r2SCAN gives amorphous Zr58N34Pd8 (remark: a learned potential made the glass; some cells are partly ordered) a Kubo-Greenwood resistivity at 300 K of 271 μΩ cm.
r2SCAN predicts that glassy Zr54Cu28Al18 (remark: a learned potential made the glass) has a Kubo-Greenwood resistivity at 300 K of 177 μΩ cm.
r2SCAN predicts that Ti60Si40 glass (remark: a learned potential made the glass) has a Kubo-Greenwood resistivity at 300 K of 213 μΩ cm.
r2SCAN predicts that glassy Zr56Ti33Si11 (remark: a learned potential made the glass) has a Kubo-Greenwood resistivity at 300 K of 172 μΩ cm.